{"compound": "Ag2HgGeTeS3", "space_group": "P1", "method": "PBEsol", "unit-cell volume [Å³]": 194.6, "number of atoms in the cell": 8}